Calculated properties

r2SCAN meta-GGA predicts that MnCuAuZn (F4̄3m) has a permittivity at 633 nm (ε1) of -12 and a permittivity at 633 nm (ε2) of 5.2. r2SCAN meta-GGA predicts that In₅GaBi (P4/mmm) has a permittivity at 633 nm (ε1) of -34 and a permittivity at 633 nm (ε2) of 21.